Calculated properties

Q: What does r²SCAN+rVV10 give for ReO$_2$F in P4/mmm?
A: The unit cell volume is 55.88 Å³ and the number of formula units Z is 1.

Q: What does r²SCAN give for TiV$_2$ZnC$_2$ in P$\bar{6}$m2?
A: The unit cell volume is 137.2 Å³ and the number of formula units Z is 2.

Q: What does r²SCAN give for orthorhombic Ba5 H2 N4 Pu1 in #38?
A: The unit cell volume is 561.8 Å³ and the number of formula units Z is 2.

Q: What does r²SCAN+rVV10 give for ThTe$_2$ in Pnma?
A: The unit cell volume (Z = 4) is 378.1 Å³.

Q: What does r²SCAN give for wurtzite AlN in P6$_3$mc?
A: The unit cell volume (4 atoms) is 41.52 Å³.

Task: estimate the EAM (force field) result for Co$_3$Ni in P$\bar{6}$m2.
Answer: unit cell volume (4 atoms) 44.34 Å³

Q: What does SCAN give for MgYAl$_4$ in P$\bar{3}$m1?
A: The unit cell volume is 231.1 Å³, the number of formula units Z is 2 and the volume per atom is 19.26 Å³.

Task: estimate the r²SCAN result for 1T-PdSe2 in P-3m1.
Answer: unit cell volume (3 atoms) 61.55 Å³

Task: estimate the r²SCAN+U result for K3Cu2MnCl9 in P-3m1.
Answer: unit cell volume 346.8 Å³, number of formula units Z 1 and volume per atom 23.12 Å³

Q: What does r²SCAN give for Ba$_4$Sr$_4$Zn$_4$TaW$_3$O$_{24}$ in P$\bar{4}$3m?
A: The unit cell volume (Z = 1) is 520.8 Å³ and the volume per atom is 13.02 Å³.

Task: estimate the HISS result for ScFe$_4$Au in F$\bar{4}$3m.
Answer: unit cell volume 358.0 Å³ and number of atoms in the cell 24

Q: What does HSE give for Ag9Al5Cd in R3?
A: The unit cell volume (hexagonal axes, 45 atoms) is 846.3 Å³.

Task: estimate the GGA-PBEsol result for YAu2Al in Fm-3m.
Answer: unit cell volume (Z = 4) 305.2 Å³

Task: estimate the r²SCAN result for ZrTiCoNiGe$_2$ in Pm.
Answer: unit cell volume (Z = 2) 174.9 Å³ and volume per atom 14.58 Å³

Task: estimate the r²SCAN result for NiSnSb in P2$_1$/c.
Answer: unit cell volume (12 atoms) 247.9 Å³

Task: estimate the r²SCAN result for Ca$_2$BiF$_2$ in I4/mmm.
Answer: unit cell volume (Z = 2) 202.7 Å³

Q: What does r²SCAN+U+rVV10 give for monoclinic Cl8 Fe2 Pt1 in #12?
A: The unit cell volume is 578.8 Å³ and the number of atoms in the cell is 22.

Task: estimate the r²SCAN result for Li$_3$LuN$_2$ in Ia$\bar{3}$.
Answer: unit cell volume (96 atoms) 1077 Å³

Q: What does GGA-PBEsol give for Ti$_3$CuN in P6$_3$/mmc?
A: The unit cell volume (10 atoms) is 130.4 Å³.

Task: estimate the PW91 result for rock-salt HfC in Fm$\bar{3}$m.
Answer: unit cell volume 100.6 Å³, number of formula units Z 4 and volume per atom 12.58 Å³

Task: estimate the r²SCAN result for K$_2$Ge(OH)$_6$ in R$\bar{3}$.
Answer: unit cell volume (hexagonal axes, 45 atoms) 436.0 Å³ and volume per atom 9.690 Å³

Q: What does GFN1-xTB (tight binding) give for 4H-GeC?
A: The unit cell volume is 99.40 Å³ and the number of atoms in the cell is 8.

Task: estimate the r²SCAN result for HfZr$_{23}$N$_{12}$ in Pmm2.
Answer: unit cell volume 579.6 Å³ and number of formula units Z 1

Task: estimate the MS-PBEl result for YZrZnCd in I4/mmm.
Answer: unit cell volume 355.2 Å³ and number of atoms in the cell 16